{"formula": "zirconium sulfide (Zr3S4)", "sg": "Cmmm", "xc": "DFT (r2SCAN)", "volume of the conventional unit cell [Å³]": 275.7, "number of formula units Z": 2, "volume per atom [Å³]": 19.69}
{"formula": "ordered In0.5Al0.5Cl3", "sg": "C2", "xc": "PBEsol+D3(BJ)", "cell volume (16 atoms) [Å³]": 368.6}
{"formula": "lutetium manganese silicide (LuMn2Si2)", "sg": "I4/mmm", "xc": "MACE-MPA-0 (machine-learned potential)", "unit cell volume [Å³]": 152.0, "number of formula units Z": 2, "volume per atom [Å³]": 15.20}
{"formula": "In2O (indium suboxide)", "sg": "Pn-3m", "xc": "PBE+D3(BJ)", "conventional cell volume (Z = 2) [Å³]": 129.4, "volume per atom [Å³]": 21.56}
{"formula": "CsPbBO3", "sg": "P213", "xc": "hybrid DFT (HSE06)", "cell volume V [Å³]": 524.9, "number of formula units Z": 4, "volume per atom [Å³]": 21.87}
{"formula": "FeAl2Ge", "sg": "Cmcm", "xc": "DFT (r2SCAN)", "cell volume (Z = 4) [Å³]": 222.1}
{"formula": "CdCl2 (cadmium chloride)", "sg": "Pnnm", "xc": "DFT (LDA)", "cell volume [Å³]": 137.9, "number of formula units Z": 2, "volume per atom [Å³]": 22.99}
{"formula": "CuS (copper(II) sulfide)", "sg": "C2/m", "xc": "DFT (r2SCAN)", "unit cell volume (8 atoms) [Å³]": 124.5}